Simulation summary

formula	space group	system	functional	result
C6H10N4O4	P-1, #2	-	r2SCAN+rVV10	distance to the next valence band 0.20 eV
cesium rubidium silver fluoride CsRb2AgF4	Cmcm, #63	-	r2SCAN shifted to the HSE06 gap	refractive index at long wavelengths 1.51; electronic permittivity 2.27; refractive index at 589 nm 1.52; birefringence at long wavelengths 0.011; birefringence at 589 nm 0.012; Abbe number 63
tantalum vanadium germanide TaVGe	I4/mmm, #139	-	MACE-MPA-0 (machine-learned potential)	lowest optical phonon at the zone centre (negative if imaginary) 82.47 cm⁻¹
Cu5AgP	P4/mmm	+6.75% shear strain between [110] and [001]	r2SCAN	density of states within about 0.2 eV of the Fermi level 0.315 states/eV per atom; energy relative to the unstrained cell 6.477 meV/atom; shear stress 2.440 GPa